Calculated properties

crystal  symmetry  system  method  remark  energy cost of swapping two nearby atoms [eV]
Sr2Fe3O3Se2  Pbam  Fe and Sr on each other's sites, charge: 0  r²SCAN  -  2.85
thallium bismuth ditelluride (TlBiTe<sub>2</sub>)  No. 166  paired Bi-on-Tl and Tl-on-Bi antisites, charge: 0  r2SCAN+rVV10  -  1.20
BaAlGe  No. 187  paired Al-on-Ge and Ge-on-Al antisites, charge: 0  r²SCAN  -  0.55
Ba<sub>2</sub>Hf<sub>7</sub>O<sub>16</sub>  No. 148  paired Ba-on-Hf and Hf-on-Ba antisites, charge: 0  r²SCAN  -  3.49
pyrochlore Lu<sub>2</sub>Ru<sub>2</sub>O<sub>7</sub>  -  paired Lu-on-Ru and Ru-on-Lu antisites, charge: 0  r²SCAN  -  3.08
scheelite-type lutetium vanadate  No. 88  paired Lu-on-V and V-on-Lu antisites, charge: 0  r²SCAN  -  4.97
monoclinic Cu<sub>6</sub>Sn<sub>5</sub>  -  paired Cu-on-Sn and Sn-on-Cu antisites, charge: 0  r²SCAN  -  1.26
Zr<sub>4</sub>PSe<sub>5</sub>  No. 12  paired P-on-Se and Se-on-P antisites, charge: 0  r²SCAN  -  1.15
MgMn2O4  I41/amd  Mg and Mn on each other's sites, charge: 0  r2SCAN+U  -  0.76
Gd<sub>11</sub>Y<sub>5</sub>O<sub>24</sub>  No. 5  paired Gd-on-Y and Y-on-Gd antisites, charge: 0  r²SCAN  -  0.00
AlMoO(PO<sub>4</sub>)<sub>2</sub>  No. 130  paired Al-on-Mo and Mo-on-Al antisites, charge: 0  r2SCAN+U  -  4.05
ordered MgGe<sub>0.5</sub>Si<sub>0.5</sub>N<sub>2</sub>  No. 31  paired Ge-on-Si and Si-on-Ge antisites, charge: 0  r²SCAN  -  0.13
divanadium pentoxide (V<sub>2</sub>O<sub>5</sub>)  No. 62  paired O-on-V and V-on-O antisites, charge: 0  r2SCAN+rVV10  ends as another defect, in which an exchanged atom lies far from the site that it was given  5.16
InBi  P4/nmm  Bi and In on each other's sites, charge: 0  r2SCAN+rVV10  -  0.76
Pr<sub>3</sub>UO<sub>6</sub>Cl<sub>3</sub>  No. 176  paired Pr-on-U and U-on-Pr antisites, charge: 0  r²SCAN  -  4.07
Ag<sub>2</sub>SiS<sub>3</sub>  No. 14  paired Ag-on-Si and Si-on-Ag antisites, charge: 0  r²SCAN  ends as another defect, in which an exchanged atom lies far from the site that it was given  2.50
chalcopyrite ZnSnAs2  I-42d  Sn and Zn on each other's sites, charge: 0  r2SCAN+rVV10  -  0.66